Simulation summary

GaZnLa (space group #46) by MACE-MPA-0 (machine-learned potential) -> volume of the conventional unit cell (12 atoms) 273.5 Å³
CdAg<sub>2</sub>SiSe<sub>2</sub>Te<sub>2</sub> (space group #8) by r2SCAN -> unit cell volume 910.9 Å³, number of atoms in the cell 32
γ-In<sub>2</sub>Se<sub>3</sub> by r²SCAN+rVV10 -> unit-cell volume 866.4 Å³, number of formula units Z 6
α-cristobalite SiO2 (space group P41212) by PBE+D3 -> unit cell volume 167.0 Å³, number of formula units Z 4
Pb2SbPO6 (space group Fm-3m) by MACE-MPA-0 (machine-learned potential) -> unit cell volume 524.4 Å³, number of atoms in the cell 40, volume per atom 13.11 Å³
SiSn (space group #8) by PET-OMat-S (machine-learned potential) -> volume of the conventional unit cell 330.3 Å³, number of formula units Z 6
TiSiC<sub>2</sub> (space group #26) by vdW-DF3-opt2 -> unit cell volume 91.16 Å³, number of atoms in the cell 8, volume per atom 11.39 Å³
NiCu<sub>3</sub>S<sub>4</sub> (space group #215) by r2SCAN -> unit cell volume (8 atoms) 150.3 Å³
MoWNbSi<sub>6</sub> (space group #42) by PBEsol -> conventional cell volume 492.9 Å³, number of formula units Z 4, volume per atom 13.69 Å³
Pt<sub>3</sub>PdO<sub>3</sub>Te (space group #6) by r2SCAN -> volume of the conventional unit cell (8 atoms) 126.7 Å³
IrNi<sub>3</sub>Eu<sub>2</sub> (space group #194) by r2SCAN -> cell volume 197.5 Å³, number of atoms in the cell 12
NaBiSe2 (space group R-3m) by r²SCAN50 -> cell volume V (hexagonal axes) 315.3 Å³, number of formula units Z 3
Al<sub>3</sub>Ni<sub>2</sub>Co (space group #11) by PET-OMat-S (machine-learned potential) -> unit cell volume (Z = 2) 142.9 Å³
ThCrB4 (space group Pbam) by r2SCAN -> volume of the unit cell 258.0 Å³, number of atoms in the cell 24
Cu<sub>4</sub>Zr<sub>6</sub>TiY (space group #107) by r2SCAN -> cell volume (24 atoms) 464.7 Å³
VTiSi (space group F-43m) by PBEsol -> volume of the conventional unit cell 208.4 Å³, number of formula units Z 4, volume per atom 17.37 Å³